{"compound": "Ca2Mg3Si4", "space_group": "#12", "method": "DFT (r2SCAN)", "real part of the dielectric function at 633 nm": 12, "imaginary part of the relative permittivity at 633 nm": 16}
{"compound": "monolayer antimonene on AuIn2(111)", "method": "r2SCAN+rVV10 with HSE06 band edges", "remark": "this method failed a lab check: a barrier's change between two contacts, against spectra", "Schottky barrier to the conduction band [eV]": 0.702, "Schottky barrier to the valence band [eV]": 0.767}
{"compound": "O5V3", "space_group": "#2", "method": "r2SCAN+U", "average phonon frequency of the V atoms [cm⁻¹]": 298, "average phonon frequency of the O atoms [cm⁻¹]": 444}
{"compound": "BaPdS2", "space_group": "#63", "method": "HSE06+SOC", "thermopower of the undoped material at 600 K assuming DOS-proportional scattering [uV/K]": -965, "thermopower of the undoped material at 900 K assuming DOS-proportional scattering [uV/K]": -635}
{"compound": "Nb6CoPt", "space_group": "Pm-3", "method": "DFT (LDA)", "reflectance at 589 nm [%]": 69.16, "real part of the complex refractive index at 589 nm": 3.484, "extinction coefficient k at 589 nm": 5.008, "real part of the complex refractive index at 193 nm": 1.203, "extinction coefficient k at 193 nm": 2.828}
{"compound": "ScLaPt2Al2", "space_group": "P-3m1", "system": "at 4 GPa", "method": "HISS", "near-Fermi-level density of states (DOS, window half-width ≈ 0.2 eV) [states/eV per atom]": 0.432}
{"compound": "gamma′-GaNi3", "method": "PBEsol+SOC", "total magnetic moment per atom [Bohr magnetons per atom]": 0.18, "experiment": "GaNi3 (Pm-3m): saturation moment per atom = 0.029 μB (doped with 0.1 at.% Fe; printed per Fe atom, magnetization)"}
{"compound": "Y4AgTe3", "space_group": "Cmmm", "method": "r2SCAN+rVV10", "Ag 4d partial density of states at the Fermi level per eV per Ag atom": 0.049, "Y 4d partial density of states at the Fermi level per eV per Y atom": 1.03, "Te 5s partial density of states at the Fermi level per eV per Te atom": 0.006, "Te 5p partial density of states at the Fermi level per eV per Te atom": 0.10}
{"compound": "Nb2SSeTe2", "space_group": "#156", "system": "biaxial ε∥ = +1%, (0001) plane", "method": "hybrid DFT (HSE06)", "calculated Eg [eV]": 0.00}
{"compound": "Cu2Nd2O5", "space_group": "#55", "method": "DFT (r2SCAN)", "electron density-of-states effective mass [mₑ]": 2.4, "NC (300 K) [per cm³]": 9.5e+19, "ΔE to next CB (same spin) [eV]": 0.00, "effective mass of a hole (m*h) [mₑ]": 2.2, "density of states effective mass of holes [mₑ]": 7.7, "valence band effective density of states Nv at 300 K [per cm³]": 5.4e+20}
{"compound": "Sr3ZnPdO6", "space_group": "R-3c", "method": "DFT (r2SCAN)", "me* [mₑ]": 7.60}
{"compound": "As4Cu6S12Zn3", "space_group": "#146", "system": "Co-for-Zn substitution", "method": "r2SCAN with HSE06 band edges", "remark": "further charges may be stable", "emission FWHM at 300 K for hole capture in charge state -1 [eV]": 0.21}